Simulation summary

We ran r2SCAN+rVV10 on RbYbInSe₃ in Cmcm and found that its net magnetisation is 0.1 μB per formula unit.
We ran r2SCAN+rVV10 on thorium digermanide in P6/mmm and found that its magnetic moment per formula unit is 0.00 μB.
When BaCdGe in P-6m2 is calculated with r²SCAN, the total spin moment is 0.00 μB per formula unit.
We ran r2SCANh on Mn₁₁RhSe₁₂ in C2/m and found that its magnetic moment is 4.00 μB/formula unit.
When GdCu₈Mg₃VSi₃Te₄Se₁₂ in Pm is calculated with r²SCAN (remark: the magnetic order is undecided), the total magnetic moment per formula unit is 9.00 μB.
We ran r²SCAN on YbRu₂Si₂ in I4/mmm and found that its total magnetic moment is 0.00 μB/formula unit.
We ran r2SCAN+rVV10 on InSi₂P in Pnnm and found that its total magnetic moment is 0.00 μB per formula unit.
We ran r2SCAN+rVV10 on Ag₂MnSnSe₄ in Pmn2₁ and found that its magnetic moment is 0.00 μB/formula unit.